DFT results

Crystal, Space group, System, Method, Result
ScAg5As, P4/mmm, "+2% biaxial strain in the (001) plane, other dimensions held", SevenNet-l3i5 (machine-learned potential), "energy relative to the unstrained cell 7.827 meV/atom; mean in-plane stress, positive in tension 2.984 GPa"
TiNi₅, Cmmm, ε_biax = +1.5% in the (001) plane, SevenNet-l3i5 (machine-learned potential), "energy relative to the unstrained cell 2.748 meV/atom; mean in-plane stress, positive in tension 2.494 GPa"
4H-ZnS, -, [1-100]–[11-20] shear strain: +4.5%, optB88-vdW, energy relative to the unstrained cell 3.997 meV/atom; shear stress 1.406 GPa
VPd₇, I4/mmm, "(110) in-plane biaxial strain of +3%, no out-of-plane cell relaxation", MEAM (force field), "energy relative to the unstrained cell 33.70 meV/atom; mean in-plane stress, positive in tension 11.26 GPa"
zinc-blende Si₀.₅Ge₀.₅, F-43m, ε_biax = +1% in the (111) plane, WC, "energy relative to the unstrained cell 2.531 meV/atom; mean in-plane stress, positive in tension 1.871 GPa"
SiC, P4₂/mnm, uniaxial strain ∥ [100]: -3%, vdW-DF3-opt1, "energy relative to the unstrained cell 9.537 meV/atom; uniaxial stress, positive in tension -9.063 GPa"
LiTlCl2, Cmcm, -1.5% biaxial strain in the (010) plane, CHGNet 0.3.0 (machine-learned potential), "energy relative to the unstrained cell 0.643 meV/atom; mean in-plane stress, positive in tension -0.262 GPa"
YNiSb, F-43m, -1.6% biaxial strain in the (001) plane, LDA, "energy relative to the unstrained cell 8.491 meV/atom; mean in-plane stress, positive in tension -4.304 GPa"